Within PBE, Al2 Cd3 Pt3 (Pmm2) is found to have a volume of the conventional unit cell of 146.8 Å³, a number of atoms in the cell of 8 and a volume per atom of 18.36 Å³.
Hf2 Mg3 Ni3 Zr1 (Amm2) was studied in HSE06, where its volume of the conventional unit cell equals 306.1 Å³ and its number of atoms in the cell equals 18.
Within r2SCAN, S8 Sc6 Zr1 (Fm-3m) is found to have a volume of the conventional unit cell of 1117 Å³ and a number of formula units Z of 4.
Ca2 Ga1 Ge1 N2 (P4mm) was studied in r2SCAN+rVV10, where its volume of the conventional unit cell (6 atoms) equals 93.84 Å³.
Within PET-OMat-S (machine-learned potential), Pb1 Se2 Te2 Zn3 (Cmm2) is found to have a volume of the conventional unit cell of 467.8 Å³ and a number of formula units Z of 2.
Au1 Ni2 Pt3 (P4/mmm) was studied in PET-OMat-S (machine-learned potential), where its volume of the conventional unit cell (Z = 1) equals 86.72 Å³.
Sn2SiGeS8 (Pmmm) was studied in MACE-MPA-0 (machine-learned potential), where its volume of the conventional unit cell equals 263.3 Å³ and its number of formula units Z equals 1.
Within HSE06, Pt1 Ru1 Sc1 Zr1 (F-43m) is found to have a volume of the conventional unit cell of 278.2 Å³ and a number of atoms in the cell of 16.
Ba3MgZn2Cu6 (C2/m) was studied in PET-OMAD-S (machine-learned potential), where its volume of the conventional unit cell equals 538.5 Å³ and its number of atoms in the cell equals 24.
Within PBEsol, Au1 Si1 Sr1 (P-6m2) is found to have a volume of the conventional unit cell (Z = 1) of 71.72 Å³.
Cd1 Ga3 Sr1 (I-4m2) was studied in r2SCAN, where its volume of the conventional unit cell equals 221.0 Å³ and its number of atoms in the cell equals 10.
Cu9 Ti1 (C2/m) was studied in r2SCAN, where its volume of the conventional unit cell (Z = 2) equals 238.4 Å³.
H1 La1 S2 (P21/m) was studied in r2SCAN+D3(BJ), where its volume of the conventional unit cell equals 175.8 Å³, its number of formula units Z equals 2 and its volume per atom equals 21.98 Å³.
Be2Br3I (Cm) was studied in MACE-MPA-0+D3(BJ) (machine-learned potential), where its volume of the conventional unit cell equals 346.4 Å³ and its number of formula units Z equals 2.
Cu2MgSiS4 (Pmn21) was studied in r2SCAN+rVV10, where its volume of the conventional unit cell equals 294.4 Å³ and its number of formula units Z equals 2.
beta-SbO2 (C2/c) was studied in PBEsol, where its volume of the conventional unit cell (24 atoms) equals 307.3 Å³ and its volume per atom equals 12.80 Å³.